Computed values

Mg2Pd3O8 (C2/m)
functional: HSE
calculated energy gap: 2.7 eV

KCaBiF6 (P-6)
functional: r²SCAN
calculated energy gap: 6.0 eV

dilithium tetrachlorocuprate (Li<sub>2</sub>CuCl<sub>4</sub>) (#74)
functional: HSE
calculated energy gap: 1.9 eV

RaPo (#225)
functional: HSE
calculated energy gap: 2.2 eV